## Cu4AlGa3O8 (space group P-3m1)
DFT (PBE) results
volume of the unit cell: 178.1 Å³
number of formula units Z: 1

## AgBiSbI (space group #160)
PBE+D3(BJ) results
volume of the unit cell (hexagonal axes): 362.4 Å³
number of formula units Z: 3
volume per atom: 30.20 Å³

## AuPd4Sb (space group #166)
r2SCAN meta-GGA results
volume of the unit cell (hexagonal axes): 343.8 Å³
number of atoms in the cell: 18
volume per atom: 19.10 Å³

## Ag3Zn3Ge2 (space group Pmm2)
r2SCAN meta-GGA results
volume of the unit cell: 132.3 Å³
number of formula units Z: 1

## BaSrCuO2Se (space group #139)
r2SCAN meta-GGA results
volume of the unit cell (Z = 4): 456.5 Å³

## MgZnBeS3 (space group Pmn21)
r2SCAN+rVV10 results
volume of the unit cell (Z = 4): 413.0 Å³

## Zr2CoNi3Ge3 (space group #38)
r2SCAN meta-GGA results
volume of the unit cell (Z = 2): 254.8 Å³

## YTaIr2Sb2 (space group Pmn21)
PET-OMAD-S+D3(BJ) (machine-learned potential) results
volume of the unit cell (12 atoms): 245.9 Å³